melt-quenched amorphous Ge10Sb23Se67; r2SCAN+rVV10 (remark: a learned potential made the glass); phonon contribution to the entropy at 300 K: 5.22 k_B per atom; energy of zero-point motion: 24.2 meV per atom
Y4Sb3Te in Pmmm; r2SCAN+rVV10; distance to the convex hull: 2 meV per atom; atomization energy per atom: 5.02 eV per atom; density of states at the Fermi level: 0.25 per eV per atom; bare linear specific-heat coefficient γb: 4.64 mJ/(mol K²); crystal density: 5.99 g/cc; SOC-corrected formation energy: -1.485 eV per atom
SnPd4SrP2 in P4/mmm; r2SCAN; distance to the convex hull: 49 meV per atom; atomization energy per atom: 4.25 eV per atom; density of states at the Fermi level: 0.39 per eV per atom; bare linear specific-heat coefficient γb: 7.44 mJ/(mol K²); crystal density: 7.89 g/cc; SOC-corrected formation energy: -0.720 eV per atom
ReNb3Se8 in Cm, free-standing 2D crystal, 1 layer; PBEsol+DMFT; electronic specific-heat coefficient γ: 19.60 mJ/(mol K²)